Computed values

| compound | space group | theory | result |
|---|---|---|---|
| K3EuP2S8 | P21 | r2SCAN+rVV10 | net moment 6.01 μB per formula unit |
| CsLi2P | No. 59 | r2SCAN+rVV10 | total spin moment 0.00 μB/formula unit |